tetragonal TiGeSe [P4/nmm], same cell size and shape as HfGeSe
functional: PBEsol+DMFT
γ_el: 1.458 mJ/(mol K²)

monoclinic ScSe2 [C2/m]
functional: DFT (r2SCAN)
C_v(50 K): 21.9 J/(mol K)
C_v(100 K): 48.6 J/(mol K)
C_v(200 K): 66.0 J/(mol K)
C_v(298 K): 70.8 J/(mol K)
C_v(600 K): 73.8 J/(mol K)
C_v(1000 K): 74.4 J/(mol K)

orthorhombic Ni(NO3)3 [Ima2]
functional: r2SCAN+U
C_v(50 K): 53 J/(mol K)
C_v(100 K): 108 J/(mol K)
C_v(200 K): 161 J/(mol K)
C_v(298 K): 199 J/(mol K)
C_v(600 K): 266 J/(mol K)
C_v(1000 K): 299 J/(mol K)

Y3CuSiSe7 [P63]
functional: DFT (r2SCAN)
C_v(50 K): 103 J/(mol K)
C_v(100 K): 202 J/(mol K)
C_v(200 K): 263 J/(mol K)
C_v(298 K): 281 J/(mol K)
C_v(600 K): 294 J/(mol K)
C_v(1000 K): 298 J/(mol K)

rhombohedral AgSiP [R3m]
functional: DFT (r2SCAN)
C_v(50 K): 22.2 J/(mol K)
C_v(100 K): 36.0 J/(mol K)
C_v(200 K): 55.2 J/(mol K)
C_v(298 K): 63.9 J/(mol K)
C_v(600 K): 71.7 J/(mol K)
C_v(1000 K): 73.8 J/(mol K)

trigonal PdNiAgIn2 [P3m1]
functional: PBEsol+DMFT
γ_el: 7.195 mJ/(mol K²)

tetragonal YMn4Al8 [I4/mmm]
functional: DFT (r2SCAN)
hull distance: 0.0 meV/atom
cohesive energy (E_coh): 3.89 eV per atom
Fermi-level density of states: 0.30 per eV per atom
γ_band: 9.1 mJ/(mol K²)
density: 4.33 g/cm3

hexagonal Y3Au2Al3 [P-62m]
functional: DFT (r2SCAN)
hull distance: 132 meV/atom
cohesive energy (E_coh): 4.40 eV per atom
Fermi-level density of states: 0.56 per eV per atom
γ_band: 10.48 mJ/(mol K²)
density: 6.86 g/cm3
formation energy per atom including spin-orbit coupling: -0.678 eV per atom

orthorhombic NiCu14Sn [Amm2]
functional: DFT (r2SCAN)
hull distance: 51 meV/atom
cohesive energy (E_coh): 3.88 eV per atom
Fermi-level density of states: 0.32 per eV per atom
γ_band: 12.2 mJ/(mol K²)
density: 9.23 g/cm3
formation energy per atom including spin-orbit coupling: 0.024 eV per atom

HfP2S6 [Fdd2]
functional: r2SCAN+rVV10, harmonic
upper bound over lower bound of the lowest forbidden phonon frequency range (DFT-r2SCAN, 1 if there is none): 1.12
r2SCAN ZPE: 50.4 meV/atom
DFT (r2SCAN) vibrational entropy at T = 298 K: 250.2 J/(mol K)

trigonal Sr2CdO3 [P-3m1]
functional: PET-OMAD-S (machine-learned potential)
minimum optical phonon frequency ω_min at the Γ point (imaginary modes negative): 87.60 cm⁻¹
directionally averaged linear coefficient of thermal expansion (CTE) at 300 K: 11.89 ×10⁻⁶ K⁻¹
CTE perpendicular to c at 300 K: 11.94 ×10⁻⁶ K⁻¹
CTE ∥ c at 300 K: 11.81 ×10⁻⁶ K⁻¹
average Grüneisen parameter at 300 K: 1.583
isobaric heat capacity C_p at T = 300 K: 136.14 J/(mol K)

rhombohedral LaCuO3 [R-3c]
functional: DFT (r2SCAN)
density at 300 K: 7.15 g/cm3
static bulk modulus: 175 GPa
volumetric elastic modulus at 0 K: 170 GPa
volumetric elastic modulus at 300 K: 166 GPa
constant-pressure heat capacity at 300 K: 104.5 J/(mol K)
specific heat capacity at 300 K: 0.417 J/g·K

tetragonal Au5GeSb4 [I4/mmm]
functional: DFT (r2SCAN)
hull distance: 69 meV/atom
cohesive energy (E_coh): 3.09 eV per atom
Fermi-level density of states: 0.46 per eV per atom
γ_band: 10.8 mJ/(mol K²)
density: 11.39 g/cm3
formation energy per atom including spin-orbit coupling: 0.026 eV per atom

CoGe2 [I4/mcm]
functional: DFT (r2SCAN)
C_v(50 K): 19.5 J/(mol K)
C_v(100 K): 47.4 J/(mol K)
C_v(200 K): 66.0 J/(mol K)
C_v(298 K): 70.5 J/(mol K)
C_v(600 K): 73.8 J/(mol K)
C_v(1000 K): 74.4 J/(mol K)

La4BiAs2Se [P2/m]
functional: r2SCAN+rVV10
hull distance: 31 meV/atom
cohesive energy (E_coh): 5.36 eV per atom
Fermi-level density of states: 0.30 per eV per atom
γ_band: 5.60 mJ/(mol K²)
density: 6.69 g/cm3
formation energy per atom including spin-orbit coupling: -1.823 eV per atom

orthorhombic La2MgGaS5 [Cmc21]
functional: DFT (r2SCAN)
hull distance: 107 meV/atom
cohesive energy (E_coh): 4.87 eV per atom
Fermi-level density of states: 0.20 per eV per atom
γ_band: 4.14 mJ/(mol K²)
density: 4.49 g/cm3

rhombohedral BaNi3 [R-3m]
functional: PBEsol+DMFT
γ_el: 17.156 mJ/(mol K²)

tetragonal La5GaSn2 [I4/mcm]
functional: DFT (r2SCAN)
hull distance: 5 meV/atom
cohesive energy (E_coh): 4.37 eV per atom
Fermi-level density of states: 0.79 per eV per atom
γ_band: 14.88 mJ/(mol K²)
density: 6.38 g/cm3
formation energy per atom including spin-orbit coupling: -0.744 eV per atom

monoclinic LiMoTcN3 [P21/m]
functional: DFT (r2SCAN)
hull distance: 79 meV/atom
cohesive energy (E_coh): 5.17 eV per atom
Fermi-level density of states: 0.23 per eV per atom
γ_band: 3.30 mJ/(mol K²)
density: 6.74 g/cm3

tetragonal V6SbP [P4222]
functional: PBEsol+DMFT at 600 K with a fixed double counting
magnetic-ion character at the poorer band edge in DMFT, set to 0 if gapless or if a wide band determines the gap: 0.00 %
electronic heat capacity coefficient by DMFT: 22.4 mJ/(mol K²)

cubic CrAl [Fd-3m], (110) biaxial strain, ε = -1.5%
functional: PBEsol+DMFT
γ_el: 0.946 mJ/(mol K²)

tetragonal Sc6RhAg [I4/mmm]
functional: DFT (r2SCAN)
hull distance: 82 meV/atom
cohesive energy (E_coh): 4.34 eV per atom
Fermi-level density of states: 0.59 per eV per atom
γ_band: 11.12 mJ/(mol K²)
density: 4.60 g/cm3

orthorhombic GeSi2C3 [Cmc21]
functional: r2SCAN+rVV10, harmonic, at constant volume
C_V(298 K) from r2SCAN harmonic phonons: 85.2 J/(mol K)

tetragonal TmFe4Si2 [P42/mnm]
functional: PBEsol+DMFT
γ_el: 57.953 mJ/(mol K²)

orthorhombic Mn2FeIrP2 [Pmc21]
functional: DFT (r2SCAN)
hull distance: 19 meV/atom
cohesive energy (E_coh): 4.73 eV per atom
Fermi-level density of states: 0.56 per eV per atom
γ_band: 7.92 mJ/(mol K²)
density: 9.02 g/cm3
formation energy per atom including spin-orbit coupling: -0.558 eV per atom

cubic NiRhCuZn [F-43m]
functional: DFT (r2SCAN)
hull distance: 102 meV/atom
cohesive energy (E_coh): 3.98 eV per atom
Fermi-level density of states: 0.74 per eV per atom
γ_band: 7.00 mJ/(mol K²)
density: 9.85 g/cm3

monoclinic Ca8MgPt2 [C2/m]
functional: DFT (r2SCAN)
hull distance: 42 meV/atom
cohesive energy (E_coh): 3.15 eV per atom
Fermi-level density of states: 0.78 per eV per atom
γ_band: 20.2 mJ/(mol K²)
density: 3.46 g/cm3
formation energy per atom including spin-orbit coupling: -0.431 eV per atom

tetragonal palladium silicide (Pd2Si) [I4/mmm]
functional: PET-OMAD-S (machine-learned potential)
minimum optical phonon frequency ω_min at the Γ point (imaginary modes negative): 101.8 cm⁻¹
directionally averaged linear coefficient of thermal expansion (CTE) at 300 K: 12.84 ×10⁻⁶ K⁻¹
average Grüneisen parameter at 300 K: 2.385
isobaric heat capacity C_p at T = 300 K: 71.64 J/(mol K)
S_298.15: 100.35 J/(mol K)
observed: Pd2Si (P-62m): linear thermal expansion coefficient = 15.5 10⁻⁶/K

amorphous Al55Hf45 oxynitride with 46% N
functional: r2SCAN+rVV10
remark: a learned potential made the glass
vibrational entropy at 300 K: 2.01 k_B per atom
zero-point energy: 80.3 meV/atom

orthorhombic Sr2CuS3 [Immm]
functional: PBEsol+DMFT
γ_el: 1.752 mJ/(mol K²)

orthorhombic LiRh2Zn3 [Cmmm]
functional: DFT (r2SCAN)
hull distance: 13 meV/atom
cohesive energy (E_coh): 3.27 eV per atom
Fermi-level density of states: 0.25 per eV per atom
γ_band: 3.54 mJ/(mol K²)
density: 8.45 g/cm3

hexagonal Hf2CrB6 [P6/mmm]
functional: PBEsol+DMFT
γ_el: 49.617 mJ/(mol K²)